Simulation summary

formula, space group, functional, result
Ca2CrNbO6, "Fm-3m, No. 225", r2SCAN+U, net moment 0.00 μB/atom
AuZn(110) [Pm-3m]/RbCl(100) [Fm-3m] junction, -, r2SCAN+rVV10, shortest distance across 2.53 Å; interface dipole 1.84 eV
MnSb2F12, "P-1, No. 2", HSE, sizes of the largest moments within atomic spheres (Mn) 4.29 μB
KHg2(SO3)Cl3, "Cmc2_1, No. 36", r2SCAN+rVV10, energy above hull 55 meV/atom; cohesive energy 3.07 eV/atom; density 4.93 g/cm³; formation energy with spin-orbit coupling -1.275 eV/atom